| Compound | Space group | Method | Result |
|---|---|---|---|
| orthorhombic W2AlRh | Pmm2, #25 | hybrid DFT (HSE06) | conventional cell volume (Z = 1) 59.58 Å³ |
| wurtzite magnesium telluride | P63mc, #186 | DFT-PBEsol | unit cell volume 133.6 Å³; number of atoms in the cell 4; volume per atom 33.41 Å³ |
| orthorhombic B3P2Sb | Imm2, #44 | PET-OMat-S (machine-learned potential) | conventional cell volume 163.7 Å³; number of atoms in the cell 12 |
| ZnSnO2 | P4mm | PBE+D3(BJ) | volume of the unit cell (4 atoms) 67.09 Å³ |
| orthorhombic MgZnGeO4 | Imma, #74 | rigid-ion Morse (force field) | unit cell volume 289.7 Å³; number of formula units Z 4; volume per atom 10.35 Å³ |
| tetragonal Ca2SnMg2Se5 | I4mm, #107 | DFT (r2SCAN) | unit cell volume (Z = 2) 489.8 Å³; volume per atom 24.49 Å³ |
| hexagonal NdCdGa | P-62m, #189 | DFT (r2SCAN) | conventional cell volume 212.6 Å³; number of atoms in the cell 9 |
| Hf5TiNi4Zn2 | I4/mmm | PET-OMat-S (machine-learned potential) | cell volume V 389.7 Å³; number of formula units Z 2; volume per atom 16.24 Å³ |
| TeS2 | P2/c | r2SCAN+D4 | cell volume V (6 atoms) 168.2 Å³ |
| tetragonal Ba2ScO3F | P4/nmm, #129 | DFT-PBEsol | unit cell volume (Z = 2) 228.8 Å³ |
| trigonal Ag2GaAlO4 | P-3m1, #164 | DFT (r2SCAN) | cell volume (8 atoms) 92.00 Å³ |
| AlB2-type manganese diboride | P6/mmm, #191 | PBE+D3 | unit-cell volume 22.32 Å³; number of formula units Z 1 |
| β-aluminum titanate | Cmcm, #63 | DFT (r2SCAN) | cell volume (Z = 4) 324.8 Å³ |
| cubic Cd2LiGe | F-43m, #216 | PET-MAD-S 1.6 (machine-learned potential) | unit cell volume (16 atoms) 312.0 Å³ |
| Al2SiCN2 | P3m1 | DFT (r2SCAN) | cell volume (12 atoms) 124.6 Å³ |
| monoclinic BiSbSTe2 | C2/m, #12 | rVV10 | cell volume V 647.9 Å³; number of atoms in the cell 20 |
| CaLaIr2 | Fm-3m | optB88-vdW | volume of the conventional unit cell 344.3 Å³; number of atoms in the cell 16 |
| cubic BaAgCoF6 | F-43m, #216 | r2SCAN+U | unit cell volume (36 atoms) 492.1 Å³ |
| monoclinic Sr2(O2)F2 | C2/m, #12 | DFT (r2SCAN) | unit cell volume 186.0 Å³; number of atoms in the cell 12 |
| monoclinic indium manganite | Cc, #9 | DFT (r2SCAN) | conventional cell volume (Z = 4) 225.6 Å³; volume per atom 11.28 Å³ |
| rhombohedral Ta2V2C3Si | R3m, #160 | DFT (LDA) | cell volume (hexagonal axes) 266.9 Å³; number of formula units Z 3; volume per atom 11.12 Å³ |
| orthorhombic scandium monosilicide | Pnma, #62 | MACE-MPA-0 (machine-learned potential) | unit cell volume 144.2 Å³; number of formula units Z 4; volume per atom 18.03 Å³ |
| tetragonal BaPdGeSi2 | I4mm, #107 | hybrid DFT (HSE06) | volume of the conventional unit cell 204.0 Å³; number of atoms in the cell 10; volume per atom 20.40 Å³ |
| Na3SnAs3 | Cm | r2SCAN+rVV10 | cell volume V (Z = 2) 353.2 Å³ |
| orthorhombic Pt5In3 | Pbam, #55 | PET-OMat-S (machine-learned potential) | unit-cell volume (16 atoms) 277.7 Å³ |
| orthorhombic CISb | Pmmn, #59 | r2SCAN+D3(BJ) | unit cell volume 227.4 Å³; number of formula units Z 2 |
| tetragonal AlBN2 | P-4m2, #115 | DFT (r2SCAN) | unit cell volume (Z = 1) 32.27 Å³ |
| hexagonal Ag2P3O9 | P63/mcm, #193 | DFT (r2SCAN) | unit cell volume (Z = 2) 369.3 Å³ |
| orthorhombic FeNi3Si2 | Amm2, #38 | DFT-PBEsol | volume of the unit cell (Z = 2) 126.5 Å³ |
| monoclinic RbNa2VO4 | P21/m, #11 | r2SCAN+U | unit-cell volume (16 atoms) 253.3 Å³; volume per atom 15.83 Å³ |
| hexagonal NaNbO2 | P63/mmc, #194 | DFT-PBE | unit cell volume 89.75 Å³; number of atoms in the cell 8 |
| tetragonal HfZrZnIn | P4mm, #99 | HSE03 | unit cell volume 80.07 Å³; number of formula units Z 1 |